First-principles data

1. Ta₂Ti₂MgO₁₀ (P4₂/mnm, no. 136): r2SCAN with the gap of HSE06, with independent particles largest principal refractive index at 450 nm 2.42